DFT results

Ruddlesden–Popper Sr₃Fe₂O₅F₂
functional: r2SCAN+U
largest atomic moment: 3.78 μB
magnetisation: 0.00 T
lead of parallel spins over the best other order: -316 meV per magnetic atom

Ni₃RhPt₂ intermetallic [P4/mmm]
functional: r²SCAN
unscreened plasma energy of free electrons: 6.62 eV
least unscreened plasma energy over polarisations: 5.68 eV
lowest plasmon: 22.95 eV
plasmonic quality −ε1/ε2 at 633 nm: 0.70
sunlight absorbed by an opaque piece: 26 %
daylight through a 10 nm film: 17 %